DFT results

[PBE] tetragonal SrAl2HfO6 (P4/mmm): conventional cell volume = 102.2 Å³, number of atoms in the cell = 10, volume per atom = 10.22 Å³
[r2SCAN] tetragonal Nb2CoIr9 (P4/mmm): conventional cell volume = 173.4 Å³, number of formula units Z = 1, volume per atom = 14.45 Å³
[r2SCAN] AlGa3TiO8 (Cm): conventional cell volume = 282.3 Å³, number of atoms in the cell = 26
[r2SCAN] orthorhombic Ta3N5 (Cmcm): conventional cell volume = 411.1 Å³, number of atoms in the cell = 32
[PBEsol] WAu5 (Cmmm): conventional cell volume = 201.0 Å³, number of formula units Z = 2
[PET-OMAD-S (machine-learned potential)] orthorhombic Ba3Al2Si2 (Immm): conventional cell volume = 423.0 Å³, number of formula units Z = 2
[r²SCAN+D4] Zr(HPO3)2 (P-3m1): conventional cell volume (Z = 1) = 138.2 Å³
[r2SCAN] triclinic InVO4 (P-1): conventional cell volume (Z = 2) = 133.9 Å³, volume per atom = 11.16 Å³
[PBE] tetragonal V2RuFe (P4/mmm): conventional cell volume = 51.27 Å³, number of formula units Z = 1
[r2SCAN] Sc5Bi4Te (I4/m): conventional cell volume = 536.0 Å³, number of formula units Z = 2
[PBE] rhombohedral ordered Hf0.8Zr0.2N (R-3m): conventional cell volume (hexagonal axes, 30 atoms) = 351.8 Å³
[r²SCAN+D4] trigonal HfSi2As2S2 (P-3m1): conventional cell volume = 159.3 Å³, number of atoms in the cell = 7, volume per atom = 22.76 Å³
[r2SCAN] Y4Zn3Ga (R-3m): conventional cell volume (hexagonal axes) = 544.7 Å³, number of atoms in the cell = 24
[vdW-DF2] triclinic WHfSe4 (P1): conventional cell volume (6 atoms) = 151.4 Å³, volume per atom = 25.23 Å³
[PBEsol] rhombohedral MgZnO2 (R3m): conventional cell volume (hexagonal axes) = 284.3 Å³, number of formula units Z = 6
[PBEsol] triclinic Cu2CdGeS2Te2 (P1): conventional cell volume = 375.3 Å³, number of atoms in the cell = 16
[PBEsol] orthorhombic BaMgBi2O5 (Immm): conventional cell volume = 265.1 Å³, number of formula units Z = 2
[PET-OMat-S (machine-learned potential)] orthorhombic TiNiGe2 (Pmn21): conventional cell volume = 119.6 Å³, number of atoms in the cell = 8
[PBEsol] CaF2-type NiSi2: conventional cell volume (Z = 4) = 156.7 Å³
[PBE] hexagonal K2Ca3Bi3 (P63/mcm): conventional cell volume = 588.2 Å³, number of formula units Z = 2
[mBEEF] rhombohedral InGa2Ge (R-3m): conventional cell volume (hexagonal axes, 12 atoms) = 241.6 Å³
[PET-OMAD-S (machine-learned potential)] TiMo (Pm-3m): conventional cell volume = 30.55 Å³, number of atoms in the cell = 2
[r2SCAN] Ti3Mn8Al (P3m1): conventional cell volume (12 atoms) = 167.8 Å³
[r2SCAN] monoclinic SrP3 (C2/m): conventional cell volume = 356.1 Å³, number of atoms in the cell = 16